{"compound": "K2ReF6 (dipotassium hexafluororhenate)", "space_group": "P42/mnm", "method": "r2SCAN shifted to the HSE06 gap", "direct absorption onset at α = 1 μm⁻¹ [eV]": 7.87, "calculated blueshift of the absorption onset from the bandgap [eV]": 3.69, "direct absorption onset at α = 10 μm⁻¹ [eV]": 8.22, "direct absorption coefficient at 589 nm [per μm]": 0.00, "ideal solar conversion efficiency of a 0.5 micron thick PV cell without phonon-assisted absorption [%]": 0.0}
{"compound": "SmPS4", "space_group": "I41/acd", "method": "r2SCAN shifted to the HSE06 gap", "remark": "4f levels left out", "direct absorption onset at α = 1 μm⁻¹ [eV]": 3.30, "calculated blueshift of the absorption onset from the bandgap [eV]": 0.04, "direct absorption onset at α = 10 μm⁻¹ [eV]": 4.06, "direct absorption coefficient at 589 nm [per μm]": 0.00, "ideal solar conversion efficiency of a 0.5 micron thick PV cell without phonon-assisted absorption [%]": 2.1}
{"compound": "barium dysprosium neptunium oxide (Ba2DyNpO6)", "space_group": "C2/m", "method": "r2SCAN shifted to the HSE06 gap", "remark": "4f levels left out", "direct absorption onset at α = 1 μm⁻¹ [eV]": 4.63, "calculated blueshift of the absorption onset from the bandgap [eV]": 1.54, "direct absorption onset at α = 10 μm⁻¹ [eV]": 5.63, "direct absorption coefficient at 589 nm [per μm]": 0.00, "ideal solar conversion efficiency of a 0.5 micron thick PV cell without phonon-assisted absorption [%]": 0.9}
{"compound": "SmCrO3 (samarium orthochromite)", "space_group": "Pnma", "method": "r2SCAN+U shifted to the HSE06 gap", "remark": "4f levels left out", "direct absorption onset at α = 1 μm⁻¹ [eV]": 4.68, "calculated blueshift of the absorption onset from the bandgap [eV]": 0.28, "direct absorption onset at α = 10 μm⁻¹ [eV]": 5.26, "direct absorption coefficient at 589 nm [per μm]": 0.00, "ideal solar conversion efficiency of a 0.5 micron thick PV cell without phonon-assisted absorption [%]": 0.0}
{"compound": "magnesium nickel chloride (MgNiCl4)", "space_group": "Imma", "method": "r2SCAN+U shifted to the HSE06 gap", "direct absorption onset at α = 1 μm⁻¹ [eV]": 4.57, "calculated blueshift of the absorption onset from the bandgap [eV]": 0.16, "direct absorption onset at α = 10 μm⁻¹ [eV]": 5.01, "direct absorption coefficient at 589 nm [per μm]": 0.00, "ideal solar conversion efficiency of a 0.5 micron thick PV cell without phonon-assisted absorption [%]": 0.0}
{"compound": "Fr2NbSCl5", "space_group": "I4mm", "method": "r2SCAN+rVV10 shifted to the HSE06 gap", "direct absorption onset at α = 1 μm⁻¹ [eV]": 3.60, "calculated blueshift of the absorption onset from the bandgap [eV]": 0.55, "direct absorption onset at α = 10 μm⁻¹ [eV]": 3.77, "direct absorption coefficient at 589 nm [per μm]": 0.00, "ideal solar conversion efficiency of a 0.5 micron thick PV cell without phonon-assisted absorption [%]": 1.3}
{"compound": "potassium lithium beryllium chloride (KLiBe2Cl6)", "space_group": "R-3", "method": "r2SCAN+rVV10 shifted to the HSE06 gap", "direct absorption onset at α = 1 μm⁻¹ [eV]": 7.34, "calculated blueshift of the absorption onset from the bandgap [eV]": 0.07, "direct absorption onset at α = 10 μm⁻¹ [eV]": 7.76, "direct absorption coefficient at 589 nm [per μm]": 0.00, "ideal solar conversion efficiency of a 0.5 micron thick PV cell without phonon-assisted absorption [%]": 0.0}
{"compound": "BiHP4O12", "space_group": "P-1", "method": "r2SCAN shifted to the HSE06 gap + SOC", "direct absorption onset at α = 1 μm⁻¹ [eV]": 5.61, "calculated blueshift of the absorption onset from the bandgap [eV]": 0.03, "direct absorption onset at α = 10 μm⁻¹ [eV]": 5.61, "direct absorption coefficient at 589 nm [per μm]": 0.00, "ideal solar conversion efficiency of a 0.5 micron thick PV cell without phonon-assisted absorption [%]": 0.0}
{"compound": "CsLiSO4 (lithium caesium sulphate)", "space_group": "P21/c", "method": "r2SCAN shifted to the HSE06 gap", "direct absorption onset at α = 1 μm⁻¹ [eV]": 8.36, "calculated blueshift of the absorption onset from the bandgap [eV]": 1.10, "direct absorption onset at α = 10 μm⁻¹ [eV]": 8.69, "direct absorption coefficient at 589 nm [per μm]": 0.00, "ideal solar conversion efficiency of a 0.5 micron thick PV cell without phonon-assisted absorption [%]": 0.0}
{"compound": "cesium magnesium plutonium selenide (CsMgPuSe3)", "space_group": "Cmcm", "method": "r2SCAN+rVV10 shifted to the HSE06 gap", "direct absorption onset at α = 1 μm⁻¹ [eV]": 3.03, "calculated blueshift of the absorption onset from the bandgap [eV]": 0.20, "direct absorption onset at α = 10 μm⁻¹ [eV]": 4.07, "direct absorption coefficient at 589 nm [per μm]": 0.00, "ideal solar conversion efficiency of a 0.5 micron thick PV cell without phonon-assisted absorption [%]": 2.1}
{"compound": "SnTc(PO4)2", "space_group": "C2/m", "method": "r2SCAN shifted to the HSE06 gap", "direct absorption onset at α = 1 μm⁻¹ [eV]": 3.31, "calculated blueshift of the absorption onset from the bandgap [eV]": 0.24, "direct absorption onset at α = 10 μm⁻¹ [eV]": 3.38, "direct absorption coefficient at 589 nm [per μm]": 0.00, "ideal solar conversion efficiency of a 0.5 micron thick PV cell without phonon-assisted absorption [%]": 2.3}
{"compound": "ThB4O8", "space_group": "C2/c", "method": "r2SCAN shifted to the HSE06 gap", "direct absorption onset at α = 1 μm⁻¹ [eV]": 6.99, "calculated blueshift of the absorption onset from the bandgap [eV]": 0.13, "direct absorption onset at α = 10 μm⁻¹ [eV]": 7.21, "direct absorption coefficient at 589 nm [per μm]": 0.00, "ideal solar conversion efficiency of a 0.5 micron thick PV cell without phonon-assisted absorption [%]": 0.0}
{"compound": "AgBiSF2", "space_group": "Cmcm", "method": "r2SCAN shifted to the HSE06 gap", "direct absorption onset at α = 1 μm⁻¹ [eV]": 3.79, "calculated blueshift of the absorption onset from the bandgap [eV]": 0.60, "direct absorption onset at α = 10 μm⁻¹ [eV]": 4.10, "direct absorption coefficient at 589 nm [per μm]": 0.00, "ideal solar conversion efficiency of a 0.5 micron thick PV cell without phonon-assisted absorption [%]": 0.3}
{"compound": "barium strontium bromide (BaSrBr4)", "space_group": "R-3m", "method": "r2SCAN+rVV10 shifted to the HSE06 gap", "direct absorption onset at α = 1 μm⁻¹ [eV]": 6.02, "calculated blueshift of the absorption onset from the bandgap [eV]": 0.48, "direct absorption onset at α = 10 μm⁻¹ [eV]": 6.37, "direct absorption coefficient at 589 nm [per μm]": 0.00, "ideal solar conversion efficiency of a 0.5 micron thick PV cell without phonon-assisted absorption [%]": 0.0}
{"compound": "Li6Pt2O7", "space_group": "P-1", "method": "r2SCAN shifted to the HSE06 gap", "direct absorption onset at α = 1 μm⁻¹ [eV]": 3.09, "calculated blueshift of the absorption onset from the bandgap [eV]": 0.13, "direct absorption onset at α = 10 μm⁻¹ [eV]": 3.27, "direct absorption coefficient at 589 nm [per μm]": 0.00, "ideal solar conversion efficiency of a 0.5 micron thick PV cell without phonon-assisted absorption [%]": 3.4}
{"compound": "LiP4N7", "space_group": "Pmn21", "method": "r2SCAN shifted to the HSE06 gap", "direct absorption onset at α = 1 μm⁻¹ [eV]": 5.84, "calculated blueshift of the absorption onset from the bandgap [eV]": 0.11, "direct absorption onset at α = 10 μm⁻¹ [eV]": 6.29, "direct absorption coefficient at 589 nm [per μm]": 0.00, "ideal solar conversion efficiency of a 0.5 micron thick PV cell without phonon-assisted absorption [%]": 0.0}
{"compound": "C8H9NO2", "space_group": "P21/c", "method": "r2SCAN+rVV10 shifted to the HSE06 gap", "direct absorption onset at α = 1 μm⁻¹ [eV]": 3.89, "calculated blueshift of the absorption onset from the bandgap [eV]": 0.06, "direct absorption onset at α = 10 μm⁻¹ [eV]": 3.97, "direct absorption coefficient at 589 nm [per μm]": 0.00, "ideal solar conversion efficiency of a 0.5 micron thick PV cell without phonon-assisted absorption [%]": 0.1}
{"compound": "thallium lead bromide (Tl6PbBr8)", "space_group": "R-3", "method": "r2SCAN shifted to the HSE06 gap + SOC", "direct absorption onset at α = 1 μm⁻¹ [eV]": 3.15, "calculated blueshift of the absorption onset from the bandgap [eV]": 0.01, "direct absorption onset at α = 10 μm⁻¹ [eV]": 3.25, "direct absorption coefficient at 589 nm [per μm]": 0.00, "ideal solar conversion efficiency of a 0.5 micron thick PV cell without phonon-assisted absorption [%]": 3.1}
{"compound": "C4H12Cl4S2Zr", "space_group": "Cc", "method": "r2SCAN+rVV10 shifted to the HSE06 gap", "direct absorption onset at α = 1 μm⁻¹ [eV]": 4.36, "calculated blueshift of the absorption onset from the bandgap [eV]": 0.03, "direct absorption onset at α = 10 μm⁻¹ [eV]": 4.58, "direct absorption coefficient at 589 nm [per μm]": 0.00, "ideal solar conversion efficiency of a 0.5 micron thick PV cell without phonon-assisted absorption [%]": 0.0}
{"compound": "thallium zinc chromium chloride (TlZnCrCl6)", "space_group": "P312", "method": "r2SCAN+U+rVV10 shifted to the HSE06 gap", "direct absorption onset at α = 1 μm⁻¹ [eV]": 3.54, "calculated blueshift of the absorption onset from the bandgap [eV]": 0.19, "direct absorption onset at α = 10 μm⁻¹ [eV]": 3.65, "direct absorption coefficient at 589 nm [per μm]": 0.00, "ideal solar conversion efficiency of a 0.5 micron thick PV cell without phonon-assisted absorption [%]": 1.1}
{"compound": "lutetium bismuth oxide (LuBiO3)", "space_group": "R-3", "method": "r2SCAN shifted to the HSE06 gap", "direct absorption onset at α = 1 μm⁻¹ [eV]": 3.72, "calculated blueshift of the absorption onset from the bandgap [eV]": 0.03, "direct absorption onset at α = 10 μm⁻¹ [eV]": 4.56, "direct absorption coefficient at 589 nm [per μm]": 0.00, "ideal solar conversion efficiency of a 0.5 micron thick PV cell without phonon-assisted absorption [%]": 0.4}
{"compound": "Ra2CdO2Cl2", "space_group": "C2/m", "method": "r2SCAN+rVV10 shifted to the HSE06 gap", "direct absorption onset at α = 1 μm⁻¹ [eV]": 4.93, "calculated blueshift of the absorption onset from the bandgap [eV]": 0.47, "direct absorption onset at α = 10 μm⁻¹ [eV]": 5.89, "direct absorption coefficient at 589 nm [per μm]": 0.00, "ideal solar conversion efficiency of a 0.5 micron thick PV cell without phonon-assisted absorption [%]": 0.0}
{"compound": "SmCrTeO6", "space_group": "P-31c", "method": "r2SCAN+U shifted to the HSE06 gap", "remark": "4f levels left out", "direct absorption onset at α = 1 μm⁻¹ [eV]": 4.76, "calculated blueshift of the absorption onset from the bandgap [eV]": 0.28, "direct absorption coefficient at 589 nm [per μm]": 0.00, "ideal solar conversion efficiency of a 0.5 micron thick PV cell without phonon-assisted absorption [%]": 0.0}
{"compound": "Lu6Ge4O17", "space_group": "P2/c", "method": "r2SCAN shifted to the HSE06 gap", "direct absorption onset at α = 1 μm⁻¹ [eV]": 5.80, "calculated blueshift of the absorption onset from the bandgap [eV]": 0.42, "direct absorption onset at α = 10 μm⁻¹ [eV]": 6.83, "direct absorption coefficient at 589 nm [per μm]": 0.00, "ideal solar conversion efficiency of a 0.5 micron thick PV cell without phonon-assisted absorption [%]": 0.0}
{"compound": "SrSO4", "space_group": "P6422", "method": "r2SCAN shifted to the HSE06 gap", "direct absorption onset at α = 1 μm⁻¹ [eV]": 8.42, "calculated blueshift of the absorption onset from the bandgap [eV]": 1.13, "direct absorption onset at α = 10 μm⁻¹ [eV]": 9.21, "direct absorption coefficient at 589 nm [per μm]": 0.00, "ideal solar conversion efficiency of a 0.5 micron thick PV cell without phonon-assisted absorption [%]": 0.0}
{"compound": "changoite (Na2Zn(SO4)2·4H2O)", "method": "r2SCAN shifted to the HSE06 gap", "direct absorption onset at α = 1 μm⁻¹ [eV]": 7.97, "calculated blueshift of the absorption onset from the bandgap [eV]": 1.05, "direct absorption onset at α = 10 μm⁻¹ [eV]": 8.90, "direct absorption coefficient at 589 nm [per μm]": 0.00, "ideal solar conversion efficiency of a 0.5 micron thick PV cell without phonon-assisted absorption [%]": 0.0}
{"compound": "CeSiO4 (cerium(IV) orthosilicate)", "space_group": "I41/amd", "method": "r2SCAN shifted to the HSE06 gap", "direct absorption onset at α = 1 μm⁻¹ [eV]": 3.23, "calculated blueshift of the absorption onset from the bandgap [eV]": 0.04, "direct absorption onset at α = 10 μm⁻¹ [eV]": 3.29, "direct absorption coefficient at 589 nm [per μm]": 0.00, "ideal solar conversion efficiency of a 0.5 micron thick PV cell without phonon-assisted absorption [%]": 2.6}
{"compound": "EuAl2Br8", "space_group": "P2/c", "method": "r2SCAN+rVV10 shifted to the HSE06 gap", "direct absorption onset at α = 1 μm⁻¹ [eV]": 3.99, "calculated blueshift of the absorption onset from the bandgap [eV]": 0.34, "direct absorption onset at α = 10 μm⁻¹ [eV]": 7.55, "direct absorption coefficient at 589 nm [per μm]": 0.00, "ideal solar conversion efficiency of a 0.5 micron thick PV cell without phonon-assisted absorption [%]": 0.2}
{"compound": "CH4MoN2O4", "space_group": "P2/c", "method": "r2SCAN+rVV10 shifted to the HSE06 gap", "direct absorption onset at α = 1 μm⁻¹ [eV]": 4.42, "calculated blueshift of the absorption onset from the bandgap [eV]": 0.18, "direct absorption onset at α = 10 μm⁻¹ [eV]": 5.07, "direct absorption coefficient at 589 nm [per μm]": 0.00, "ideal solar conversion efficiency of a 0.5 micron thick PV cell without phonon-assisted absorption [%]": 0.0}
{"compound": "Sc2SiO4(CO3)", "space_group": "P-1", "method": "r2SCAN shifted to the HSE06 gap", "direct absorption onset at α = 1 μm⁻¹ [eV]": 5.99, "calculated blueshift of the absorption onset from the bandgap [eV]": 0.16, "direct absorption onset at α = 10 μm⁻¹ [eV]": 6.68, "direct absorption coefficient at 589 nm [per μm]": 0.00, "ideal solar conversion efficiency of a 0.5 micron thick PV cell without phonon-assisted absorption [%]": 0.0}
{"compound": "copper gold fluoride (CuAu2F8)", "space_group": "P-1", "method": "r2SCAN+rVV10 shifted to the HSE06 gap", "direct absorption onset at α = 1 μm⁻¹ [eV]": 3.66, "calculated blueshift of the absorption onset from the bandgap [eV]": 0.08, "direct absorption onset at α = 10 μm⁻¹ [eV]": 4.57, "direct absorption coefficient at 589 nm [per μm]": 0.00, "ideal solar conversion efficiency of a 0.5 micron thick PV cell without phonon-assisted absorption [%]": 0.7}
{"compound": "AlO(OH) (aluminium oxide hydroxide)", "space_group": "Pmn21", "method": "r2SCAN shifted to the HSE06 gap", "direct absorption onset at α = 1 μm⁻¹ [eV]": 7.92, "calculated blueshift of the absorption onset from the bandgap [eV]": 0.06, "direct absorption onset at α = 10 μm⁻¹ [eV]": 8.76, "direct absorption coefficient at 589 nm [per μm]": 0.00, "ideal solar conversion efficiency of a 0.5 micron thick PV cell without phonon-assisted absorption [%]": 0.0}